{"formula": "trigonal AlAg", "sg": "No. 164", "xc": "PET-OMAD-S (machine-learned potential)", "lowest optical phonon frequency at Γ (imaginary shown as negative) [cm^-1]": 49.50, "average linear CTE at 300 K [10⁻⁶/K]": 23.56, "α⊥c(300 K) [10⁻⁶/K]": 38.90, "linear thermal expansion coefficient parallel to the c axis at 300 K [10⁻⁶/K]": -7.132, "heat-capacity-weighted average of the mode Grüneisen parameters at 300 K": 2.907, "heat capacity at 300 K under constant pressure [J/(mol K)]": 50.04}
{"formula": "Al3PSb2", "sg": "I-4m2", "xc": "PBEsol", "lowest optical phonon frequency at Γ (imaginary shown as negative) [cm^-1]": 57.46, "average linear CTE at 300 K [10⁻⁶/K]": 3.705, "heat-capacity-weighted average of the mode Grüneisen parameters at 300 K": 0.487, "heat capacity at 300 K under constant pressure [J/(mol K)]": 133.68, "standard entropy at 298.15 K [J/(mol K)]": 177.42}